First-principles data

Ag3Al4Ga2 [P-1]; DFT (r2SCAN); L* (CIELAB colour): 91; colour parameter a*: 1; CIELAB b*: 1; CIE 1976 a,b chroma: 1
C5Ta6(001) [Cmmm]; DFT (r2SCAN); surface formation energy: 1.86 J m-2
SbSe4Te [P2/m]; r2SCAN+rVV10; density of states at the Fermi level with spin-orbit coupling: 0.39 per eV per atom
Tl2AgGa3Al4S12 [P21]; DFT (r2SCAN); density: 3.92 g cm⁻³
fluorite-type strontium chloride [Fm-3m]; BEEF-vdW, with its ensemble's spread; ΔH_f: -2.70 eV per atom [expt.: formation enthalpy = -828.9 kJ/mol, or -2.864 eV/atom (cubic, 298 K)]
Ge2IrNi2Pt [P4mm]; DFT (PBEsol); bulk modulus: 225 GPa
As4Ni3PdTiZr2 [Pm]; DFT (r2SCAN) (remark: metallic, and in good metals electrons carry most of the heat); bulk/shear modulus ratio: 2.05; speed of sound (longitudinal): 5.55 km/s; shear-wave speed c_s: 3.01 km/s; average acoustic velocity: 3.36 km/s; T_D: 397 K; minimum lattice thermal conductivity κ_min: 1.0 W m-1 K-1
L12 NbRh3 (111)/rhombohedral ZnPdF6 (01-12) stack; r2SCAN+rVV10 (remark: this method failed a lab check: work of separation); ideal work of separation (W_sep): 3.00 J m-2
Au3F18Sb2 [P21/c]; r2SCAN+rVV10; antiferromagnetic transition temperature: 9.1 K; MFA critical temperature T_c: 22 K; Weiss constant θ: -22 K; spin wave (SW) bandwidth W_SW: 11 meV; spin-wave velocity v_sw (maximum): 8.4 km/s
Ba2PtCu [Amm2]; PET-OMAD-S (machine-learned potential); bulk modulus: 34 GPa
AsAuBa2 [Fm-3m]; DFT (PBEsol); lowest q = 0 optical phonon frequency ν_opt (minus sign if imaginary): 56.68 1/cm
F15ScZr3 [R-3c]; DFT (r2SCAN) (remark: without LO-TO splitting); highest optical phonon frequency at Γ: 640 1/cm
lithium strontium orthosilicate (Li2SrSiO4) [P3121], absolute temperature 300 K; DFT (r2SCAN); κ_lat (a axis): 3.9 W m-1 K-1; b-axis lattice thermal conductivity: 3.9 W m-1 K-1; lattice thermal conductivity κ_l in the c direction: 3.9 W m-1 K-1
GePtV6 [Pm-3]; DFT (r2SCAN); absorption cross section per unit volume of a small sphere in water from 400 to 700 nm: 11 μm²/μm³; absorption cross section per unit volume of a small sphere in water from 700 to 1350 nm: 2.7 μm²/μm³
Be3Se2Te [I-4m2]; r2SCAN+rVV10; decomposition energy ΔE_d (compound minus competing phases): 36 meV/atom
Cl9K3Mg2Pu [C2/m]; r2SCAN+rVV10; E above hull: 80 meV/atom; cohesive energy of the solid: 3.68 eV per atom; density: 2.95 g cm⁻³; formation energy with SOC: -2.199 eV per atom